{"formula": "ScInTe3 (scandium indium telluride)", "sg": "#160", "case": "(11-20) surface plane", "xc": "r²SCAN", "surface energy γ [J/m²]": 0.45}
{"formula": "Y-Cu-Sn compound YCu2Sn2", "sg": "#129", "case": "(102) surface plane, terminated by Cu over Y", "xc": "r²SCAN", "surface energy γ [J/m²]": 0.85}
{"formula": "RbPrO2 (rubidium praseodymium oxide)", "sg": "#166", "case": "(10-17) surface plane", "xc": "r²SCAN", "surface energy γ [J/m²]": 0.59}
{"formula": "Sc5Se6 (scandium selenide)", "sg": "#12", "case": "(101) surface plane", "xc": "r²SCAN", "surface energy γ [J/m²]": 0.53}